Computed values

Formula & Symmetry & Method & Result \\
\hline
rhombohedral Hg₇S₂Se₂Te₃ & R3m & Stillinger-Weber (force field) & unit cell volume (hexagonal axes, 42 atoms) 1235 Å³ \\
Ba2MgH6 & P-3m1 & OFR2 & cell volume V 121.8 Å³; number of atoms in the cell 9 \\
orthorhombic Sn₄Pt & Ccce & HSE06 hybrid DFT & unit cell volume 472.3 Å³; number of atoms in the cell 20 \\
L21 InPd₂Mn & - & SevenNet-0 (machine-learned potential) & volume of the conventional unit cell (Z = 4) 265.3 Å³; volume per atom 16.58 Å³ \\
orthorhombic Sn₂CaTe₃ & Immm & PET-OMat-S (machine-learned potential) & unit cell volume 398.3 Å³; number of atoms in the cell 12 \\
rhombohedral SnAsSe₃ & R3̄ & rev-vdW-DF2 & volume of the unit cell (hexagonal axes, 30 atoms) 854.6 Å³ \\
CdAg3 & P63/mmc & SevenNet-l3i5 (machine-learned potential) & volume of the conventional unit cell (Z = 2) 149.8 Å³ \\
triclinic W₁₂Sc₇MnO₄₈ & P1 & PBE0 & cell volume 1249 Å³; number of atoms in the cell 68 \\
orthorhombic SnCa₂Se₄ & Pbam & vdW-DF-cx & unit cell volume 359.7 Å³; number of atoms in the cell 14 \\
orthorhombic Y₃Ge₄ & Cmcm & SG4 & volume of the conventional unit cell (28 atoms) 598.1 Å³ \\
tetragonal Ni₃Pt₃Fe₂ & P4̄m2 & MACE-MPA-0 (machine-learned potential) & volume of the conventional unit cell (8 atoms) 105.8 Å³ \\
orthorhombic RhScPr₂O₆ & Pmc2₁ & r2SCAN meta-GGA & unit cell volume (40 atoms) 510.0 Å³ \\
monoclinic YSbO₄ & P2₁/c & r2SCAN meta-GGA & unit cell volume (24 atoms) 300.5 Å³ \\
rhombohedral Os₃CeTl₂O₁₂ & R3̄m & r2SCAN meta-GGA & unit cell volume (hexagonal axes, 54 atoms) 843.5 Å³; volume per atom 15.62 Å³ \\
rhombohedral AGSe & R3̄m & rMS-RPBEl & cell volume (hexagonal axes, Z = 3) 245.6 Å³ \\
Mg2ZrO4 & C2/m & DFT (PBEsol) & conventional cell volume 180.0 Å³; number of formula units Z 2; volume per atom 12.86 Å³ \\
hexagonal InZnPt & P6̄2m & r2SCAN meta-GGA & volume of the conventional unit cell (Z = 3) 158.0 Å³ \\
tetragonal BeRh₂Te & P4/nmm & DFT (PBE) & unit-cell volume 145.4 Å³; number of atoms in the cell 8 \\
rock-salt CaO & Fm-3m & AFQMC & volume of the conventional unit cell (8 atoms) 111.2 Å³ \\
Pd7InP2 & I4/mmm & r2SCAN meta-GGA & unit cell volume 309.6 Å³; number of formula units Z 2 \\
monoclinic VMn₂S₄ & C2/m & DFT (PBEsol) & unit cell volume (Z = 2) 199.5 Å³ \\
tetragonal Pt₄Te & P4̄2₁c & PET-OMat-S (machine-learned potential) & unit cell volume (10 atoms) 177.9 Å³ \\
ZrPtS4 & C2/m & r2SCAN+rVV10 & unit-cell volume (12 atoms) 252.9 Å³ \\
L12 AgPt₃ & - & SG4 & unit cell volume (Z = 1) 60.89 Å³ \\